Simulation summary

compound, space group, case, functional, remark, result, measured
AgNi2CoF8, Cmmm, at 300 K, r2SCAN+U, -, third- to second-order force ratio F_3/F_2 in percent at classical thermal displacements 22; 4ph percentage of the scattering rate of heat-carrying modes 11; tunnelling contribution as a percentage of thermal conductivity 12, -
LaPdAu2, Pmmn, -, r2SCAN, -, Bader volume averaged over La sites 19.3 Å^3; Bader volume averaged over Pd sites 19.8 Å^3; Bader volume averaged over Au sites 22.2 Å^3, -
UOS, "P4/nmm, no. 129", -, r2SCAN, -, mass density 9.52 g/cm^3, density 9.644 g/cm³ (tetragonal)
Pd9AgSn2, "P4/mmm, no. 123", "neutral Va_Sn, supercell size: 24 atoms", HSE06, -, mean density of states in a window of roughly ±0.4 eV centred on E_F 0.633 states/eV per atom, -
C12H15ClO3S, "C2, no. 5", -, r2SCAN+rVV10 shifted to the HSE06 gap, -, "photon energy hν at the 1 per micron onset of direct absorption 4.70 eV; computed energy difference ΔE (absorption onset minus band gap) 0.10 eV; photon energy hν at the 10 per micron onset of direct absorption 4.75 eV; linear absorption coefficient (direct transitions, 589 nm) 0.00 per μm; photovoltaic efficiency limit of a 0.5 μm film from direct optical transitions 0.0 %", -
Nb2SnSe6, "P-3m1, no. 164", -, rev-vdW-DF2, -, V/N 23.9 Å3/atom, -
tetragonal Cu2HgGeS4(110) on top of pyrochlore La2Zr2O7(110), -, -, r2SCAN+rVV10, -, work of separation (WoS) 0.496 J m-2; closest atomic contact across the interface 1.87 Å; interface dipole barrier 1.69 eV, -
CrB-type ThRh, -, -, r2SCAN, -, DOS at E_F with SOC 0.59 per eV per atom, -
Sr(PF6)F, "P-1, no. 2", -, r2SCAN, -, K/G 2.52; longitudinal wave speed c_L 3.83 km/s; transverse elastic wave velocity v_t 1.95 km/s; mean acoustic wave velocity 2.19 km/s; Debye temperature 276 K; minimum lattice contribution to the thermal conductivity 0.78 W/mK, -
half-Heusler TmPtSb, -, at 600 kelvin, r2SCAN, -, third- to second-order force ratio F_3/F_2 in percent at classical thermal displacements 22; 4ph percentage of the scattering rate of heat-carrying modes 14; tunnelling contribution as a percentage of thermal conductivity 2, -
Tutton salt Rb2Mn(SO4)2·6H2O, -, -, r2SCAN+U, without LO-TO splitting, top zone-centre optical mode 3489 cm⁻¹, -
As2TeSe2, "C2/m, no. 12", -, Boltzmann equation in r2SCAN+rVV10, -, "Wigner coherence term as a fraction of the total lattice thermal conductivity at 300 K (r2SCAN, Boltzmann transport) 11.71 %; ratio of largest to smallest principal lattice thermal conductivity at 300 K from the phonon Boltzmann equation at the r²SCAN level 5.04; minimum over directions of the lattice thermal conductivity κ_l at 300 K from r2SCAN Boltzmann transport 0.54 W/mK; ⟨Γ/ω⟩ (phonon BTE, r2SCAN, 300 K) 5.09 %; Tr(κ_L)/3 at 300 K from DFT (r2SCAN) and the Boltzmann transport equation 1.39 W/mK", -
SrGaAlSe4, "P4/nbm, no. 125", electron transport, r2SCAN + SOC, -, peak relaxation-time-normalized power factor at 300 K with S at least 100 μV K⁻¹ in absolute value 2.6 ×10¹⁰ W/(m K² s); peak relaxation-time-normalized power factor at 600 K with S at least 100 μV K⁻¹ in absolute value 9.0 ×10¹⁰ W/(m K² s); peak relaxation-time-normalized power factor at 900 K with S at least 100 μV K⁻¹ in absolute value 26 ×10¹⁰ W/(m K² s), -
Ag2HgGeTe2Se2, "C2, no. 5", holes, r2SCAN + SOC, "The undoped crystal's own electrons and holes change the coefficient by 10 μV/K or more up to 10¹⁸ per cm³ at 300 K, up to 10¹⁹ at 600 K and up to 10²⁰ at 900 K, and the second set's often at heavier doping and lower temperature too. Those values, of which some even have their sign reversed, hang on the gap, and on giving electrons and holes the same relaxation time. r2SCAN usually makes a gap too narrow. HSE06 gives these bands a gap of 0.46 eV", peak τ-scaled power factor σS²/τ at 300 K 12 ×10¹⁰ W/(m K² s); peak τ-scaled power factor σS²/τ at 600 K 31 ×10¹⁰ W/(m K² s); peak τ-scaled power factor σS²/τ at 900 K 49 ×10¹⁰ W/(m K² s), -
Sr2Ru3O10, C2/m, (100) surface, r2SCAN+rVV10, -, γ_surf 0.55 J m-2, -
LuCu2, "Imma, no. 74", "(0 0 1) slab, terminated by Lu over 2 Cu", r2SCAN, -, work function Φ 2.97 eV, -
kagome KV3Sb5, -, "Bi_Sb (6-fold site), sublattice concentration 1/15", PBEsol+DMFT, -, largest paramagnetic-state d-shell local moment at long times 0.369 Bohr magnetons; highest instantaneous on-site magnetic moment of the d electrons 1.925 Bohr magnetons, -
MgScIn6, P4/mmm, -, PET-OMat-S (machine-learned potential), -, E_form -0.17 eV atom⁻¹, -
Cu2O3, Fdd2, -, HSE06, -, effective mass of electrons 1.03 m_e, -
Ba6Au5, Immm, -, r2SCAN, -, ε_2 at 3 eV excluding the intraband (Drude) term 2.8; ε_2 at 5 eV excluding the intraband (Drude) term 5.4, -
KCu2VS4, "Ama2, no. 40", at 300 kelvin, r2SCAN, -, lattice thermal conductivity 0.44 W/mK; isotopically pure lattice thermal conductivity 0.44 W/mK; κ_L at 100 nm grain size 0.41 W/mK; phonon thermal diffusivity 0.26 mm²/s; C_V per unit volume 1.67 MJ/(m³ K); heat-capacity-weighted anharmonic linewidth-to-frequency ratio in percent 7.5, -
Sc2MgN, "Pmmn, no. 59", -, "r2SCAN, quasi-harmonic to first order", -, "r²SCAN orientation-averaged coefficient of linear thermal expansion at 300 K 10.25 10⁻⁶/K; linear thermal expansivity α averaged from 300 K to 1000 K using the r2SCAN meta-GGA 11.4 10⁻⁶/K; Grüneisen γ (300 K, r²SCAN) 1.15; (∂P/∂T)_V at 300 K (r2SCAN) 2.35 MPa/K", -
GaOCl, "Pmmn, no. 59", -, LDA, -, V/N 15.3 Å3/atom, -
La3Ni3In8, "C2/m, no. 12", -, r2SCAN, -, "abs. cross section per particle volume (small sphere in water, 400–700 nm) 14 μm²/μm³; abs. cross section per particle volume (small sphere in water, 700–1350 nm) 4.8 μm²/μm³", -
CsLa2CuSeS3, "Cmcm, no. 63", -, r2SCAN+rVV10 shifted to the HSE06 gap, -, refractive index at 589 nm for light polarized along a 2.55; real part of the refractive index for E ∥ b at 589 nm 2.44; refractive index along the c axis at 589 nm 2.68, -
ZrNb2B6, P6/mmm, -, r2SCAN, -, ε_2 at 0.5 eV excluding the intraband (Drude) term 74; ε_2 at 0.75 eV excluding the intraband (Drude) term 35; ε_2 at 1 eV excluding the intraband (Drude) term 28; ε_2 at 1.25 eV excluding the intraband (Drude) term 23; ε_2 at 1.5 eV excluding the intraband (Drude) term 19; ε_2 at 2 eV excluding the intraband (Drude) term 13, -
melt-quenched amorphous Ga0.4O0.6, -, Va_Ga, HSE06, this method failed its lab check; a learned potential made the glass, "standard deviation of the thermodynamic transition level ε(-1/-2) with respect to the VBM, over sites 0.15 eV; standard deviation of the thermodynamic transition level ε(-2/-3) with respect to the VBM, over sites 0.41 eV; standard deviation of the thermodynamic transition level ε(-1/-3) with respect to the VBM, over sites 0.27 eV", -
KAsF6, "R-3m, no. 166", S_F, r2SCAN with HSE06 band edges, further charges may be stable, "PL FWHM (300 K, hole capture, initial charge -1) 0.71 eV", -
CdGa2SnP4, "I-4, no. 82", temperature: 300, Boltzmann equation in r2SCAN+rVV10, -, "r²SCAN+rVV10 κ_l,avg at T = 300 K 26.4 W/mK; minimum over directions of the lattice thermal conductivity κ_l at 300 K from r2SCAN Boltzmann transport 24.59 W/mK; ratio of largest to smallest principal lattice thermal conductivity at 300 K from the phonon Boltzmann equation at the r²SCAN level 1.11; ⟨Γ/ω⟩ (phonon BTE, r2SCAN, 300 K) 0.34 %; Wigner coherence term as a fraction of the total lattice thermal conductivity at 300 K (r2SCAN, Boltzmann transport) 0.16 %", -
Rb2MgPu2Se6, "C2/m, no. 12", -, r2SCAN+rVV10, -, E_VBM − E_VBM(opposite spin) 0.48 eV; energy separation between the spin-up and spin-down conduction band minima 1.39 eV, -
NaS2, "I-42d, no. 122", "N_S, Wyckoff position 16e (0.12, 0.65, 0.65), at the chemical potential limit most favorable to the defect", r2SCAN with HSE06 band edges, -, formation energy at the VBM for charge state +1 1.88 eV; formation energy at the VBM for charge state 0 2.68 eV; formation energy at the VBM for charge state -1 4.66 eV, -
YPd3Ga2, P6/mmm, -, r2SCAN, -, bandwidth of hyperbolic dispersion 0.00 eV; mean interband ε″ (800–2500 nm) 26, -